Calculated properties

According to PBE, RbSnBr3 [Pm-3m] has a unit cell volume (5 atoms) of 203.2 Å³.
According to r²SCAN, Be$_{3}$Fe [No. 123] has a unit cell volume of 101.2 Å³, a number of atoms in the cell of 12 and a volume per atom of 8.430 Å³.
According to PBE, W3Os [Pm-3n] has a unit cell volume (8 atoms) of 126.4 Å³.
At the mBEEF level, NbNi$_{2}$Si$_{2}$ [No. 139] shows a unit cell volume (10 atoms) of 125.3 Å³ and a volume per atom of 12.53 Å³.
According to EAM (force field), PtNiAl2 [Fm-3m] has a unit cell volume of 220.2 Å³ and a number of formula units Z of 4.
According to r2SCAN+rVV10, AcK$_{2}$PuTe$_{4}$ [No. 10] has a unit cell volume (8 atoms) of 310.0 Å³ and a volume per atom of 38.75 Å³.
According to PBE, zinc blende ClCu has a unit cell volume of 160.5 Å³ and a number of formula units Z of 4.
At the rVV10 level, NbMoS2Se2 [P-6m2] shows a unit cell volume (6 atoms) of 123.9 Å³.